Computed values

Mg₁₆In₇AlP₈N₃₂ (space group Cm) was studied in r2SCANh, where its cell volume V equals 1494 Å³ and its number of atoms in the cell equals 128.